First-principles data

We ran r²SCAN+rVV10 on CH7N7O4 (P-1) and found that its cell volume is 337.1 Å³, its number of formula units Z is 2 and its volume per atom is 8.870 Å³.

When SrI2·6H2O (P321) is calculated with r²SCAN+rVV10, the unit-cell volume (21 atoms) is 263.8 Å³.

We ran HSE06 hybrid DFT on Ga2NbZrSb2 (P4mm) and found that its unit cell volume (6 atoms) is 121.5 Å³.

When Ir5Ni (P4/mmm) is calculated with AM05, the volume of the unit cell (Z = 1) is 80.37 Å³ and the volume per atom is 13.39 Å³.

We ran r²SCAN+rVV10 on Ga2S3 (Imm2) and found that its unit cell volume (Z = 6) is 903.0 Å³.

We ran r2SCAN meta-GGA on Sr3PtTe4 (C2/m) and found that its cell volume V is 5528 Å³, its number of atoms in the cell is 160 and its volume per atom is 34.55 Å³.

When CdAs2 (I4_122) is calculated with mBEEF, the volume of the unit cell is 308.1 Å³ and the number of atoms in the cell is 12.

When zinc-blende GaSb is calculated with revPBE+D3(BJ), the unit-cell volume (8 atoms) is 226.8 Å³.

When Fe5Co3Pt2 (P4/mmm) is calculated with PET-OMat-S (machine-learned potential), the unit cell volume is 124.8 Å³ and the number of atoms in the cell is 10.

When ZnAg4La (F-43m) is calculated with r2SCAN meta-GGA, the unit cell volume (24 atoms) is 490.6 Å³.

When Fe3Al2Si4 (Cmcm) is calculated with r2SCAN meta-GGA, the conventional cell volume (Z = 4) is 438.5 Å³.

We ran DFT (PBEsol) on CaNiPt3S5O3 (Cm) (remark: not the ground state; doubtful) and found that its volume of the unit cell (26 atoms) is 474.0 Å³ and its volume per atom is 18.23 Å³.

When Ru2VO6 (P42/mnm) is calculated with DFT (PBEsol), the unit cell volume is 180.2 Å³, the number of formula units Z is 2 and the volume per atom is 10.01 Å³.

We ran r2SCAN meta-GGA on CaNd2Pd2 (C2/m) and found that its cell volume is 549.0 Å³ and its number of atoms in the cell is 20.

When ordered CeGaI0.5Br0.5 (P3m1) is calculated with r²SCAN+rVV10, the volume of the unit cell is 179.3 Å³, the number of atoms in the cell is 6 and the volume per atom is 29.89 Å³.

We ran DFT-LDA on SiP (P-3m1) and found that its unit-cell volume is 76.76 Å³ and its number of atoms in the cell is 4.

When Hf2Fe4PbSr4Ba4O16Br6 (P2/m) is calculated with r²SCAN+U, the cell volume V (Z = 1) is 685.2 Å³.

We ran HSE06 hybrid DFT on ZnMg7Ge4 (P-43m) and found that its volume of the unit cell is 254.2 Å³ and its number of formula units Z is 1.

We ran r2SCAN meta-GGA on Sb2S2Te (I4/mmm) and found that its unit-cell volume (Z = 2) is 256.7 Å³ and its volume per atom is 25.67 Å³.

When Pr2Te4O11 (C2/c) is calculated with DFT (PBEsol), the unit cell volume is 1039 Å³ and the number of formula units Z is 4.

We ran PET-OMat-S (machine-learned potential) on Zn2PtY3 (P-3m1) and found that its cell volume V (Z = 1) is 133.3 Å³ and its volume per atom is 22.21 Å³.

When wakefieldite (VCeO4) is calculated with optB88-vdW, the unit cell volume (24 atoms) is 349.2 Å³.

When MgAgP (Pnma) is calculated with DFT (PBE), the volume of the conventional unit cell (12 atoms) is 212.8 Å³.

We ran SevenNet-l3i5 (machine-learned potential) on CuCdCa2O4 (Cmmm) and found that its volume of the unit cell (Z = 2) is 214.3 Å³ and its volume per atom is 13.39 Å³.